Calculated properties

When Re$_{6}$Rb$_{4}$S$_{13}$ in #15 is calculated with r²SCAN+rVV10 shifted to the HSE06 gap, the computed absorption edge offset above E$_{g}$ is 0.20 eV, the optical absorption edge at 10 μm⁻¹ (direct transitions only) is 2.87 eV, the absorption coefficient at 589 nm from direct transitions is 0.00 per μm and the ideal solar conversion efficiency of a 0.5 micron thick PV cell without phonon-assisted absorption is 13.7 %.
We ran vdW-DF3-opt1 on the (100) Cu$_{8}$Ge surface in #139 (7.6-Å-thick slab) (remark: doubtful: it includes the strain energy of another functional's geometry) and found that its γ$_{surf}$ is 1.74 J/m^2.
When BiInTi$_{3}$ in #129 is calculated with r²SCAN+rVV10, the volume per atom is 20.7 A^3/atom.
We ran r2SCAN meta-GGA on Sn$_{4}$ZnPt$_{3}$La$_{2}$ in #115 (+1.5% (001) biaxial strain) and found that its density of states N(E) averaged over approximately E$_{F}$ ± 0.2 eV is 0.394 states/eV per atom and its mean in-plane stress (negative in compression) is 1.422 GPa.
We ran AM05 on Pd$_{6}$VTiSc$_{4}$ in #12 (remark: doubtful: it includes the strain energy of another functional's geometry) and found that its heat of formation is -0.63 eV per atom.
We ran r²SCAN+U shifted to the HSE06 gap on VMnMgO$_{4}$ in #20 and found that its long-wavelength limit of the optical refractive index n$_{∞}$ is 2.15, its high-frequency dielectric constant ε$_{∞}$ is 4.64, its optical constant n at 589 nm is 2.29, its optical birefringence (λ → ∞) is 0.263, its birefringence value (Δn) at λ = 589 nm is 0.377 and its optical absorption edge at 1 μm⁻¹ (direct transitions only) is 2.68 eV.
We ran r2SCAN meta-GGA on Zr3C2S in P63/mmc and found that its density of states N(E) averaged over approximately E$_{F}$ ± 0.4 eV is 0.211 states/eV per atom.
We ran DFT (PBEsol) on the (100) surface of CaTiIr2Ge in I-4m2 (4.0 Å film) and found that its density of states N(E) averaged over approximately E$_{F}$ ± 0.2 eV is 0.886 states/eV per atom.
We ran r2SCAN meta-GGA on IrCu3Zn4 in Pmma and found that its unscreened Drude plasma energy is 5.81 eV, its lowest unscreened intraband plasma energy over electric-field directions is 4.67 eV, its lowest plasmon frequency is 13.50 eV, its plasmonic FOM (−Re ε/Im ε) at 633 nm is 0.85, its α$_{s}$ (opaque sample) is 29 % and its fraction of daylight transmitted by a 10-nm-thick film is 32 %.
We ran r²SCAN0 on calcium ferrite-type Al$_{2}$CaO$_{4}$ and found that its heat of formation is -3.35 eV per atom. As measured, Al2CaO4 (P21/c) has a formation enthalpy of -2323 kJ/mol (298 K).
When Ag$_{2}$Zr$_{8}$InMg in #139 is calculated with r2SCAN meta-GGA, the volume per atom is 22.0 A^3/atom.
We ran r2SCAN meta-GGA on ZnCu$_{2}$O$_{4}$ in #160 and found that its free-carrier plasma frequency is 1.40 eV, its √⟨v_F²⟩ is 1.30 ×10⁵ m/s, its ρ·λ is 36.6 ×10⁻¹⁶ Ω m², its lowest plasma frequency ω$_{p}$ is 0.30 eV, its ħω_p (max) is 1.71 eV and its ρλ along the most favorable axis is 24.9 ×10⁻¹⁶ Ω m².
When Au$_{5}$AgCa$_{4}$ in #123 is calculated with r2SCAN meta-GGA, the imaginary part of the interband dielectric function at 0.5 eV is 72, the imaginary part of the interband dielectric function at 0.75 eV is 22, the imaginary part of the interband dielectric function at 1 eV is 13, the imaginary part of the interband dielectric function at 1.25 eV is 11, the imaginary part of the interband dielectric function at 1.5 eV is 13 and the imaginary part of the interband dielectric function at 2 eV is 9.6.
We ran r²SCAN+rVV10 on (NH4)2SrFe(CN)6·2H2O in C2/c and found that its closest O–H contact distance is 0.97 Å, its closest N–H contact distance is 1.03 Å, its closest C–N contact distance is 1.17 Å, its closest Fe–C contact distance is 1.87 Å and its closest Sr–O contact distance is 2.62 Å.
We ran r2SCAN meta-GGA on SrCu4BiP2 in P4/mmm and found that its imaginary part of the interband dielectric function at 0.5 eV is 44, its imaginary part of the interband dielectric function at 0.75 eV is 41, its imaginary part of the interband dielectric function at 1 eV is 20, its imaginary part of the interband dielectric function at 1.25 eV is 14, its imaginary part of the interband dielectric function at 1.5 eV is 9.0 and its imaginary part of the interband dielectric function at 2 eV is 11.
When Ga$_{3}$Fe$_{4}$Ti in #47 is calculated with r2SCAN meta-GGA, the saturation magnetization is 0.99 T and the spin polarisation at the Fermi level is -25 %.
We ran HSE06 hybrid DFT on N on O's site in BaZn(BO3)F in P-6 and found that its (+/0) level relative to the valence band maximum is 0.69 eV, its (+/0) level's depth below the conduction band minimum is 4.78 eV, its (0/-) level relative to the valence band maximum is 2.70 eV and its (0/-) level's depth below the conduction band minimum is 2.78 eV.
When Er2Co2Al in Immm is calculated with r2SCAN meta-GGA, the modulus of rigidity is 34.5 GPa, the Young's modulus of elasticity is 91.9 GPa, the Poisson ratio (ν) is 0.33, the volumetric mass density is 8.83 g/cm³, the B is 88.4 GPa and the universal anisotropy factor A$_{U}$ is 0.59.
When Ga$_{2}$Rh$_{2}$ScLa in #164 is calculated with r2SCAN meta-GGA, the closest Rh–Ga contact distance is 2.58 Å, the closest Sc–Rh contact distance is 2.71 Å and the closest La–Ga contact distance is 3.23 Å.
When the (010) Ag$_{2}$Te$_{4}$O$_{11}$ surface in #2 (top layer a half-occupied layer of O, then a half-occupied layer of O and O) is calculated with r2SCAN meta-GGA, the γ$_{surf}$ is 0.75 J/m^2.
We ran r²SCAN+U on MnZnMg$_{14}$O$_{16}$ in #123 and found that its heat of formation is -2.88 eV per atom.
We ran r²SCAN+U on Sr$_{3}$Fe$_{2}$Se$_{6}$O$_{18}$ in #167 (evaluated at temperature T = 300 K) and found that its phononic part of the thermal conductivity for heat flow along the crystallographic a axis is 2.3 W/m-K, its lattice contribution to the b-axis thermal conductivity is 2.3 W/m-K and its lattice part of the thermal conductivity along c is 2.1 W/m-K.
When Ba2PdAu4Ga3 in P-4m2 is calculated with r2SCAN meta-GGA, the closest Au–Ga contact distance is 2.62 Å, the closest Pd–Au contact distance is 2.74 Å and the closest Ba–Au contact distance is 3.44 Å.
When FeOsO4 in I41md (at 300 K) is calculated with r²SCAN+U, the phonon frequency below which 50% of the heat is carried for a grain size of 100 nm is 95 cm^-1 and the phonon frequency below which 90% of the heat is carried for a grain size of 100 nm is 234 cm^-1.